formula; space group; case; functional; result
NaSr2AlP3; C2/m, monoclinic; at T = 600 K; r2SCAN meta-GGA; "cubic forces at classical thermal displacements percent of harmonic 27; four phonon percent of heat carrying phonons scattering 20; tunnelling percent of conductivity 45"
Sb2S3; C2/m; at 300 K; r2SCAN+rVV10; "cubic forces at classical thermal displacements percent of harmonic 17; four phonon percent of heat carrying phonons scattering 12; tunnelling percent of conductivity 9"
TlBS3; P21/c, monoclinic; at T = 300 K; r2SCAN meta-GGA; "cubic forces at classical thermal displacements percent of harmonic 16; four phonon percent of heat carrying phonons scattering 20; tunnelling percent of conductivity 27"
Gd2O2Te (gadolinium oxytelluride); I4/mmm, tetragonal; at T = 600 K; r2SCAN meta-GGA; "cubic forces at classical thermal displacements percent of harmonic 21; four phonon percent of heat carrying phonons scattering 17; tunnelling percent of conductivity 8"
Yb(SeO3)Cl; Pnma; at 300 K; r2SCAN meta-GGA; "cubic forces at classical thermal displacements percent of harmonic 16; four phonon percent of heat carrying phonons scattering 32; tunnelling percent of conductivity 17"
Li4OsH6; R-3c; at 300 K; r2SCAN meta-GGA; "cubic forces at classical thermal displacements percent of harmonic 21; tunnelling percent of conductivity 9"
AgInGa4Te8; C2, monoclinic; at T = 300 K; r2SCAN+rVV10; "cubic forces at classical thermal displacements percent of harmonic 20; four phonon percent of heat carrying phonons scattering 12; tunnelling percent of conductivity 3"
Cu2ZnO4; Fd-3m; at 300 K; r2SCAN meta-GGA; "cubic forces at classical thermal displacements percent of harmonic 18; four phonon percent of heat carrying phonons scattering 5; tunnelling percent of conductivity 1"
Ca2Nb2O7 (calcium pyroniobate); P-1, triclinic; at T = 300 K; r2SCAN meta-GGA; "cubic forces at classical thermal displacements percent of harmonic 16; four phonon percent of heat carrying phonons scattering 10; tunnelling percent of conductivity 19"
SrTiTeO6; P312, trigonal; at T = 600 K; r2SCAN meta-GGA; "cubic forces at classical thermal displacements percent of harmonic 20; four phonon percent of heat carrying phonons scattering 10; tunnelling percent of conductivity 12"
BiSiTe3; R-3, rhombohedral; at T = 300 K; r2SCAN+rVV10; "cubic forces at classical thermal displacements percent of harmonic 18; four phonon percent of heat carrying phonons scattering 8; tunnelling percent of conductivity 4"
nabimusaite (KCa12Si4O18(SO4)2F); -; at T = 300 K; r2SCAN meta-GGA; "cubic forces at classical thermal displacements percent of harmonic 15; four phonon percent of heat carrying phonons scattering 11; tunnelling percent of conductivity 31"
ZnTiTeO6; P-31c, trigonal; at T = 600 K; r2SCAN meta-GGA; "cubic forces at classical thermal displacements percent of harmonic 19; four phonon percent of heat carrying phonons scattering 25; tunnelling percent of conductivity 33"
BaV(PO4)2; C2/m; at 300 K; r2SCAN+U; "cubic forces at classical thermal displacements percent of harmonic 13; four phonon percent of heat carrying phonons scattering 19; tunnelling percent of conductivity 12"
SrAu2P4; Fddd, orthorhombic; at T = 300 K; r2SCAN meta-GGA; "cubic forces at classical thermal displacements percent of harmonic 18; four phonon percent of heat carrying phonons scattering 11; tunnelling percent of conductivity 9"
Zr3O; P6322, hexagonal; at T = 300 K; r2SCAN meta-GGA; "cubic forces at classical thermal displacements percent of harmonic 14; four phonon percent of heat carrying phonons scattering 3; tunnelling percent of conductivity 1"